{"compound": "monoclinic NbSe4V2", "space_group": "C2/m, no. 12", "method": "DFT (r2SCAN)", "bandgap pressure coefficient αP [meV/GPa]": -15.2, "calculated band gap volume deformation potential [eV]": 1.08, "calculated hydrostatic deformation potential of the lowest direct gap (dE/d ln V) [eV]": 0.84, "relative change in magnetic moment per unit volumetric strain, (dM/M)/(dV/V)": 0.72, "hydrostatic bulk modulus [GPa]": 71.0}
{"compound": "hexagonal C3InV4", "space_group": "P6_3/mmc, no. 194", "method": "DFT (r2SCAN)", "2p orbital population per C atom (occupied states)": 3.3, "centre of gravity of the occupied C 2p states with respect to the Fermi energy [eV]": -4.57}
{"compound": "orthorhombic Li2PtS2", "space_group": "Immm, no. 71", "method": "r2SCAN shifted to the HSE06 gap", "calculated absorption edge offset above Eg [eV]": 1.06, "photon energy at which the direct absorption coefficient reaches 10 μm⁻¹ [eV]": 2.95, "linear absorption coefficient (direct transitions, 589 nm) [per μm]": 0.00, "limiting efficiency of a 0.5-micrometre-thick solar cell based on the direct absorption spectrum [%]": 6.0}
{"compound": "orthorhombic AgAuBa4O6", "space_group": "Cmcm, no. 63", "system": "at a temperature of 600 K", "method": "DFT (r2SCAN)", "50% quantile of the κL-weighted phonon frequency distribution for a 100 nm grain size [cm⁻¹]": 47, "90% quantile of the κL-weighted phonon frequency distribution for a 100 nm grain size [cm⁻¹]": 207}
{"compound": "MnAl6Ge2", "space_group": "P-62m", "method": "DFT-PBEsol", "mean atomic volume [Å³/atom]": 15.7}
{"compound": "monoclinic F3H6InN2", "space_group": "C2/m, no. 12", "method": "r2SCAN+rVV10", "formation energy per atom [eV per atom]": -1.27}
{"compound": "spinel nickel orthogermanate", "method": "r2SCAN+U, with HSE06's ε∞", "wavenumber of the highest vibrational mode at the Brillouin zone center with TO–LO splitting [cm⁻¹]": 768}
{"compound": "monoclinic InNSnSr2", "space_group": "P2_1/m, no. 11", "method": "r2SCAN+rVV10", "interband part of Im ε(ω) at a photon energy of 0.5 eV": 0.00, "interband part of Im ε(ω) at a photon energy of 0.75 eV": 0.06, "interband part of Im ε(ω) at a photon energy of 1 eV": 0.58, "interband part of Im ε(ω) at a photon energy of 1.25 eV": 10, "interband part of Im ε(ω) at a photon energy of 1.5 eV": 13, "interband part of Im ε(ω) at a photon energy of 2 eV": 12}
{"compound": "tetragonal AgO2PoRb5", "space_group": "P4/mmm, no. 123", "method": "r2SCAN+rVV10", "magnitude of the O quadrupole coupling constant [MHz]": 5.46, "highest nuclear quadrupole resonance frequency of oxygen [MHz]": 1.64}
{"compound": "cubic AlGa7Sb8", "space_group": "F-43m, no. 216", "method": "r2SCAN+rVV10", "E_hull [meV/atom]": 1, "cohesive energy [eV per atom]": 3.17, "D_calc [g/cc]": 5.42, "ΔHf (incl. SOC) [eV per atom]": -0.208}
{"compound": "cubic Ba2CaO6Se", "space_group": "Fm-3m, no. 225", "method": "DFT-PBEsol", "lowest zone-centre optic mode frequency (negative when imaginary) [cm⁻¹]": 111.7, "average ε∞": 4.229, "orientationally averaged refractive index in the long-wavelength limit": 2.056, "ne − no": 0.000}
{"compound": "hexagonal Ge3Mg2O8(11-20) slab", "space_group": "P6_3mc, no. 186", "method": "r2SCAN+U", "surface energy [J/m²]": 1.24}
{"compound": "Cu3AgBr2Cl6", "space_group": "Cm", "method": "r2SCAN+D3(BJ)", "remark": "doubtful: a missing or small moment may come from starting with too little spin, or none", "density of electronic states g(E) within roughly 0.4 eV on either side of the Fermi level [states/eV per atom]": 0.255, "spin polarisation near the Fermi level [%]": -31.17}
{"compound": "orthorhombic Co2MgY2", "space_group": "Immm, no. 71", "system": "1.5 GPa", "method": "DFT-PBEsol", "lowest zone-centre optic mode frequency (negative when imaginary) [cm⁻¹]": 127.0}
{"compound": "cubic F6FeKRb2", "method": "r2SCAN+U", "density-of-states mass of conduction electrons [m_e]": 27, "effective density of states in the conduction band at 300 K [cm⁻³]": 3.6e+21, "energy distance to the next-lowest conduction band with the same spin orientation [eV]": 0.00, "ΔE from CBM to opposite-spin CBM [eV]": 2.33, "mh* [m_e]": 4.5, "hole DOS effective mass [m_e]": 14}
{"compound": "Mg2Hg4S3Se3", "space_group": "P2/m", "method": "DFT-PBEsol", "lowest zone-centre optic mode frequency (negative when imaginary) [cm⁻¹]": -96.74}
{"compound": "trigonal lithium aluminum disulfide", "space_group": "P-3m1, no. 164", "method": "PBEsol on HSE06 bands + spin-orbit coupling", "μn (directional avg., T = 300 K) [cm²/(V s)]": 71.59, "in-plane (basal) electron mobility at 300 K [cm²/(V s)]": 92.54, "electron mobility parallel to c at 300 K [cm²/(V s)]": 29.69, "directionally averaged hole mobility at 300 K [cm²/(V s)]": 16.53, "hole mobility perpendicular to the c axis at 300 K [cm²/(V s)]": 22.99, "hole mobility μh along [001] at 300 K [cm²/(V s)]": 3.614}
{"compound": "Fm-3m Al(100)/Fd-3m ZnGa2O4(110) interface", "method": "r2SCAN+rVV10", "minimum interfacial distance [Å]": 1.80, "interface dipole potential step ΔV [eV]": 0.08}
{"compound": "tetragonal Ag2MgS4Si", "space_group": "I-42m, no. 121", "method": "r2SCAN shifted to the HSE06 gap", "refractive index in the long-wavelength limit": 2.28, "optical permittivity ε_opt": 5.19, "refractive index at 589 nm": 2.38, "long-wavelength birefringence": 0.103, "Δn at 589 nm": 0.117, "photon energy at which the direct absorption coefficient reaches 1 μm⁻¹ [eV]": 2.79}
{"compound": "perovskite O3ScV", "method": "r2SCAN+U", "density-of-states mass of conduction electrons [m_e]": 10, "effective density of states in the conduction band at 300 K [cm⁻³]": 8.3e+20, "energy distance to the next-lowest conduction band with the same spin orientation [eV]": 0.17, "mh* [m_e]": 10, "hole DOS effective mass [m_e]": 21, "Nv at 300 K [cm⁻³]": 2.4e+21}
{"compound": "orthorhombic Al5Hf3", "space_group": "Pmmm, no. 47", "method": "DFT-PBEsol", "mean atomic volume [Å³/atom]": 17.6}
{"compound": "Fm-3m Pd(110)/I4/m Ga2Te5(101) interface", "method": "r2SCAN+rVV10", "remark": "this method failed a lab check: work of separation", "work of separation (WoS) [J/m²]": 2.74}
{"compound": "triclinic CoO14S2Tb2Te2", "space_group": "P-1, no. 2", "method": "r2SCAN+U", "cv at 298 K [J/g·K]": 0.403}
{"compound": "ThNCl", "space_group": "P4/nmm", "method": "GW (G0W0@r2SCAN)", "renormalisation factor Z at the valence-band maximum": 0.78, "quasiparticle renormalization factor Z at the CBM": 0.81}
{"compound": "orthorhombic CaCuIr", "space_group": "Imma, no. 74", "method": "DFT (r2SCAN)", "shear modulus G [GPa]": 51.2, "Young modulus [GPa]": 135, "Poisson's ratio ν": 0.32, "D_calc [g/cc]": 9.59, "hydrostatic bulk modulus [GPa]": 120, "universal elastic anisotropy index": 0.49}
{"compound": "NaCl-type magnesium selenide", "system": "uniaxially strained by +3.6% along [001]", "method": "r2SCAN+D3(BJ)", "calculated min. direct gap [eV]": 3.314, "lab value": "unstrained MgSe (zinc blende, F-43m): band gap = 4.05 eV (300 K)"}
{"compound": "amorphous Hf69Ta31 oxide", "method": "r2SCAN with HSE06's shift", "remark": "a learned potential made the glass", "calculated Tauc optical gap [eV]": 5.006, "refractive index at 633 nm": 2.122}
{"compound": "monoclinic Ag5Cl8", "space_group": "C2/m, no. 12", "method": "r2SCAN+rVV10", "orbital-resolved DOS at EF for Ag 4d (eV⁻¹ per Ag atom)": 0.47, "orbital-resolved DOS at EF for Cl 3p (eV⁻¹ per Cl atom)": 0.40}
{"compound": "Mg2Ir5AlB2", "space_group": "P4/mbm", "system": "neutral Mg-on-Al antisite, 40-atom cell, from the pure elements", "method": "DFT-PBEsol", "formation energy [eV]": 1.70}
{"compound": "CaAl2As2O7", "space_group": "R32", "method": "DFT (r2SCAN)", "shear modulus G [GPa]": 29.7, "Young modulus [GPa]": 78.9, "Poisson's ratio ν": 0.33, "D_calc [g/cc]": 3.41, "hydrostatic bulk modulus [GPa]": 73.5, "universal elastic anisotropy index": 1.7}
{"compound": "monoclinic CoGd2Ge2", "space_group": "C2/m, no. 12", "method": "DFT (r2SCAN)", "cohesive energy [eV per atom]": 4.84}
{"compound": "monoclinic NiTc9", "space_group": "P2_1/m, no. 11", "method": "DFT-PBEsol", "Allen–Dynes logarithmic average frequency [meV]": 20.2, "intrinsic London penetration depth [nm]": 47, "intrinsic coherence length ξ0 [nm]": 76, "superconducting gap anisotropy on the Fermi surface [%]": 44, "electron–phonon coupling constant times mean square phonon energy [meV²]": 302}